First-principles data

crystal; space group; system; method; remark; result
Mg3Se2S; Cc; S vacancy; r2SCAN+rVV10 with HSE06 band edges; -; "(2+/+) thermodynamic transition level above the valence band edge 1.87 eV; (2+/+) thermodynamic transition level below the conduction band edge 1.98 eV; (+/0) thermodynamic transition level above the valence band edge 1.95 eV; (+/0) thermodynamic transition level below the conduction band edge 1.90 eV"
MgZnSeS; R3m; Li on Mg's site; r2SCAN with HSE06 band edges; further charges may be stable; "(0/-) thermodynamic transition level above the valence band edge 0.57 eV; (0/-) thermodynamic transition level below the conduction band edge 2.45 eV"
SiSeS; #65; F_S; r2SCAN+rVV10 with HSE06 band edges; -; "(+/0) thermodynamic transition level above the valence band edge 1.13 eV; (+/0) thermodynamic transition level below the conduction band edge 1.91 eV; (0/-) thermodynamic transition level above the valence band edge 1.52 eV; (0/-) thermodynamic transition level below the conduction band edge 1.52 eV"
antifluorite Be₂C; -; Liᵢ; r2SCAN with HSE06 band edges; -; "(+/0) thermodynamic transition level above the valence band edge 1.89 eV; (+/0) thermodynamic transition level below the conduction band edge 0.02 eV"
InGeS₃; #162; P_S; r2SCAN+rVV10 with HSE06 band edges; -; "(0/-) thermodynamic transition level above the valence band edge 0.83 eV; (0/-) thermodynamic transition level below the conduction band edge 1.08 eV"
PdGeS₃; #12; Va_S, site 4i at 0.42 0 0.71; DD-RSH-CAM; -; "(0/-) thermodynamic transition level above the valence band edge 2.00 eV; (0/-) thermodynamic transition level below the conduction band edge 0.73 eV; (-/2-) thermodynamic transition level above the valence band edge 2.51 eV; (-/2-) thermodynamic transition level below the conduction band edge 0.23 eV"
Ca₂B₆O₁₁; #14; Oᵢ; HSE; further charges may be stable; "(0/-) thermodynamic transition level above the valence band edge 2.67 eV; (0/-) thermodynamic transition level below the conduction band edge 4.85 eV; (-/2-) thermodynamic transition level above the valence band edge 3.58 eV; (-/2-) thermodynamic transition level below the conduction band edge 3.94 eV"
BaCaMgSbP; #36; Al_Mg; HSE; -; "(+/0) thermodynamic transition level above the valence band edge 1.28 eV; (+/0) thermodynamic transition level below the conduction band edge 0.02 eV"